When AgPd₃Te (space group No. 11) is calculated with DFT-r2SCAN, the energy above hull is 34 meV/atom, the cohesive energy is 3.69 eV/atom, the states at Fermi level is 0.35 per eV per atom, the unenhanced Sommerfeld coefficient is 4.15 mJ/(mol K²), the density is 10.73 g/cm³ and the formation energy with spin-orbit coupling is -0.193 eV/atom. We ran DFT-r2SCAN on Pd3Ag (space group Imm2) and found that its energy above hull is 26 meV/atom, its cohesive energy is 3.81 eV/atom, its states at Fermi level is 1.05 per eV per atom, its unenhanced Sommerfeld coefficient is 9.88 mJ/(mol K²) and its density is 11.44 g/cm³. We ran DFT-r2SCAN on AsSc₄Se₃ (space group No. 65) and found that its energy above hull is 9 meV/atom, its cohesive energy is 5.11 eV/atom, its states at Fermi level is 0.52 per eV per atom, its unenhanced Sommerfeld coefficient is 9.76 mJ/(mol K²) and its density is 4.98 g/cm³. When Sr7Cu44As23 (space group Fm-3m) is calculated with DFT-r2SCAN, the energy above hull is 7 meV/atom, the cohesive energy is 3.66 eV/atom, the states at Fermi level is 0.34 per eV per atom, the unenhanced Sommerfeld coefficient is 59.2 mJ/(mol K²) and the density is 7.37 g/cm³. We ran DFT-r2SCAN on B₂MoZr₂ (space group No. 127) and found that its energy above hull is 70 meV/atom, its cohesive energy is 6.49 eV/atom, its states at Fermi level is 0.52 per eV per atom, its unenhanced Sommerfeld coefficient is 6.15 mJ/(mol K²) and its density is 7.25 g/cm³. We ran r²SCAN+rVV10 on AlAsBa₂Sb (space group No. 11) and found that its energy above hull is 121 meV/atom, its cohesive energy is 3.83 eV/atom, its states at Fermi level is 0.36 per eV per atom, its unenhanced Sommerfeld coefficient is 4.25 mJ/(mol K²), its density is 4.73 g/cm³ and its formation energy with spin-orbit coupling is -1.017 eV/atom. When Er₅Si₄ (space group No. 62) is calculated with DFT-r2SCAN, the energy above hull is 21 meV/atom, the states at Fermi level is 0.68 per eV per atom, the unenhanced Sommerfeld coefficient is 14.40 mJ/(mol K²), the density is 7.85 g/cm³ and the net moment without 4f moments is 1.07 μB per formula unit. In experiments on it, the density is 7.983 g/cm³ (X-ray). We ran DFT-r2SCAN on Ag₁₃Pt₂ (space group No. 2) and found that its energy above hull is 10 meV/atom, its cohesive energy is 3.26 eV/atom, its states at Fermi level is 0.25 per eV per atom, its unenhanced Sommerfeld coefficient is 8.8 mJ/(mol K²), its density is 11.73 g/cm³ and its formation energy with spin-orbit coupling is -0.009 eV/atom.